- LiBO2 (No. 33): r²SCAN shear modulus 123 GPa, Young's modulus E 298 GPa
- HgZnSeTe (No. 160): PET-OMat-S (machine-learned potential) elastic stiffness c44 15.86 GPa, Poisson's ratio (Hill) 0.312, polycrystalline longitudinal sound velocity 3.154 km s⁻¹, transverse elastic wave velocity in the polycrystal 1.649 km s⁻¹, θD^el 176.6 K
- C24H16Br4Cu2FeN8 (No. 2): r2SCAN+rVV10 effective mass of electrons at an angle of 12° to the normal of the ab plane 3.2 m0, me* at 16° from a 12 m0, electron effective mass at 12° from the normal to the ac plane 15 m0
- AgIn2AsSe2 (I-4m2): r2SCAN+rVV10 bulk modulus B 55 GPa
- CaNb2O6 (C2/m), -0.5% biaxial strain in the (001) plane: HSE06 calculated band gap Eg 5.4 eV
- TaRu3 (I4/mmm), on the lattice of TaAl3: PBEsol electronic DOS in a window of about ±0.2 eV centered on the Fermi energy 1.256 states/eV per atom, Fermi velocity averaged over the Fermi surface 3.617 10⁵ m/s, polycrystalline shear modulus in the Voigt-Reuss-Hill approximation 101.5 GPa, Young's modulus E in the Hill approximation 261.0 GPa, elastic stiffness c11 323.9 GPa, elastic stiffness c12 215.6 GPa
- Ba7Cu16AlO16 (I-42m): PBEsol formation energy per atom -1.3 eV atom⁻¹
- Cu4ZrTe4 (P-43m): r2SCAN+rVV10 formation energy per atom -0.3 eV atom⁻¹